At the PBEsol+DMFT level, Hf₂N₂TaTi (Amm2) shows an electronic specific heat coefficient of 5.598 mJ/(mol K²).

At the PBEsol+DMFT level, WCo5 (Cmmm) shows an electronic specific heat coefficient of 34.044 mJ/(mol K²).

According to r2SCAN, Fe₄Sb₁₂Y (Im3̄) has an energy above hull (E_hull) of 88 meV/atom, a cohesive energy of 3.21 eV/atom, a total density of states (TDOS) at E_F of 0.22 per eV per atom, an unrenormalized Sommerfeld coefficient γ_0 of 8.8 mJ/(mol K²), a mass density of 7.65 g/cm3 and a formation energy with SOC of -0.074 eV/atom.

According to r2SCAN+rVV10, ClH₂LuO₂ (Pnma) has a heat capacity at constant volume (50 K) of 18.0 J/(mol K), a heat capacity at constant volume (100 K) of 43.8 J/(mol K), a heat capacity at constant volume (200 K) of 78.0 J/(mol K), a heat capacity at constant volume (298 K) of 97.8 J/(mol K), a heat capacity at constant volume (600 K) of 121.2 J/(mol K) and a heat capacity at constant volume (1000 K) of 130.8 J/(mol K).

At the r2SCAN level, Ga₂Y₅ (C2/c) shows an energy above hull (E_hull) of 24 meV/atom, a cohesive energy of 4.20 eV/atom, a total density of states (TDOS) at E_F of 0.44 per eV per atom, an unrenormalized Sommerfeld coefficient γ_0 of 7.21 mJ/(mol K²) and a mass density of 4.86 g/cm3.

According to r2SCAN, Ag₁₂Al₆Ga (R3̄) has an energy above hull (E_hull) of 44 meV/atom, a cohesive energy of 3.11 eV/atom, a total density of states (TDOS) at E_F of 0.27 per eV per atom, an unrenormalized Sommerfeld coefficient γ_0 of 12.0 mJ/(mol K²) and a mass density of 8.08 g/cm3.

At the r2SCAN level, P₃SiZr₂ (P4̄m2) shows an energy above hull (E_hull) of 105 meV/atom, a cohesive energy of 5.36 eV/atom, a total density of states (TDOS) at E_F of 0.27 per eV per atom, an unrenormalized Sommerfeld coefficient γ_0 of 3.78 mJ/(mol K²) and a mass density of 4.97 g/cm3.

According to PBEsol+DMFT, N₈NbTa₇ (P6̄m2) has an electronic specific heat coefficient of 7.38 mJ/(mol K²).

According to r2SCAN+rVV10, harmonic, at constant volume, AgBa₂Bi (Fm3̄m) (element: Ag) has a harmonic heat capacity at 298 K by r2SCAN of 98.8 J/(mol K).

At the r2SCAN+rVV10, harmonic, at constant volume level, AgScSe₂ (R3m) (element: Ag) shows a harmonic heat capacity at 298 K by r2SCAN of 95.2 J/(mol K).

According to PBEsol+DMFT, VTi2S3Se3 (P3m1) has an electronic specific heat coefficient of 18.936 mJ/(mol K²).

According to PBEsol+DMFT, AgTiZn₂ (Fm3̄m) (with the lattice vectors of ZrAgZn₂) has an electronic specific heat coefficient of 9.952 mJ/(mol K²).